DFT results

r2SCAN+rVV10 gives a cubic CdF2(110)/orthorhombic Si2N2O(110) stack, coincidence cell 2 a separation work of 2.08 J m⁻², a shortest distance across the interface of 1.63 Å and an interface dipole (ID) of -1.35 eV.
r2SCAN+rVV10 predicts that an orthorhombic YGe3(001)/tetragonal BaNb4O6(001) stack has a separation work of 1.41 J m⁻², a shortest distance across the interface of 2.34 Å and a contact potential difference Φ(YGe3) − Φ(BaNb4O6) of 0.957 eV.
r2SCAN+rVV10 predicts that a tetragonal ZnGa2Se4(100)/cubic AlAs(100) stack has a separation work of 1.15 J m⁻², a shortest distance across the interface of 2.34 Å and an interface dipole (ID) of -0.20 eV.
r2SCAN+rVV10 gives a fcc Pb(100)/cubic LaMg(100) stack a separation work of 1.80 J m⁻², a shortest distance across the interface of 3.31 Å and a contact potential difference Φ(Pb) − Φ(LaMg) of 1.42 eV.